DFT results

Within r2SCAN+U, Eu3Mn2CmO8 (Amm2) is found to have a total magnetization of 18.41 μB per formula unit, a magnetic polarization J of 1.18 T and a degree of spin polarisation at the Fermi energy of 94 %.
Within r2SCAN, PaCm2O6 (#71) is found to have a total magnetization of 13 μB per formula unit, a magnetic polarization J of 1.26 T and a degree of spin polarisation at the Fermi energy of 100 %.